Computed values

Task: estimate the r²SCAN result for Na3NiAu2Bi3 (P-62m).
Answer: magnetic moment 0.00 μB per formula unit

Q: What does r2SCAN+U give for TlFeF6 (P-31c)?
A: The total magnetic moment is 0.00 μB per formula unit.

Q: What does GGA-PBEsol give for ScTaRuFe (P4mm)?
A: The net magnetic moment is 0.07 μB per formula unit.

Task: estimate the r2SCAN+U result for Yb2CuOsO6 (C2/m).
Answer: total magnetic moment 0.00 μB per formula unit

Task: estimate the r2SCAN+rVV10 result for Pt2ZrSe4 (I41/a).
Answer: magnetic moment 0.00 μB/formula unit

Task: estimate the r2SCAN+rVV10 result for Ni6Se5F (Cmm2).
Answer: net moment per formula unit 0.00 μB

Q: What does r2SCAN+rVV10 give for Bi2CoTe5 (P1)?
A: The magnetic moment is 0.00 μB/formula unit.

Task: estimate the GGA-PBE result for GeO2 (I4132).
Answer: total spin moment per formula unit 0.00 μB

Q: What does r²SCAN give for W2Ni3Si Laves phase?
A: The total spin moment is 1.55 μB/formula unit.

Q: What does HSEsol give for CsLuCdTe3 (Cmcm)?
A: The magnetic moment per formula unit is 0.00 μB.

Task: estimate the GGA-PBEsol result for Rh4Co (C2/m) (remark: another spin order may be lower).
Answer: net moment per formula unit 1.85 μB

Task: estimate the r²SCAN result for WNi4Pd (F-43m).
Answer: total magnetic moment 0.81 μB/formula unit

Task: estimate the r²SCAN result for ScHfAl2 (P4/mmm).
Answer: total magnetic moment per formula unit 0.00 μB

Task: estimate the r²SCAN result for La3Ni5HfO14 (P321) (remark: another spin order may be lower).
Answer: total spin moment 3.0 μB per formula unit

Task: estimate the r²SCAN result for Li2PtIn (P63/mmc).
Answer: net magnetic moment 0.00 μB/formula unit

Task: estimate the HSEsol result for Li2CdTiO4 (P2/c).
Answer: total magnetic moment 0.00 μB per formula unit

Q: What does r2SCAN+D4 give for Hf2Bi (I4/mmm)?
A: The net moment is 0.00 μB/formula unit.

Q: What does GGA-PBEsol give for YTaNb26V26C54 (P-3m1)?
A: The net magnetisation per formula unit is 0.00 Bohr magnetons.

Q: What does GGA-PBE give for Sc2B3C5 (Amm2)?
A: The net moment is 0.00 μB/formula unit.

Q: What does r²SCAN give for K3LiGeO4 (P21/c)?
A: The magnetic moment is 0.00 μB/formula unit.

Q: What does r2SCANh give for Ag8CuMg15Ga7SnS32 (P1)?
A: The net magnetisation per formula unit is 0.00 Bohr magnetons.

Q: What does r²SCAN give for NaTa2W3H5 (P4/mmm)?
A: The total magnetic moment per formula unit is 0.00 μB.

Q: What does r²SCAN give for NbVC (P3m1)?
A: The total magnetic moment is 0.00 μB/formula unit.

Q: What does r2SCAN+U give for LiNd3CuSn(SO4)4(TeO3)4 (P1) (remark: 4f moments left out; the magnetic order is undecided)?
A: The net moment per formula unit is 1.00 μB.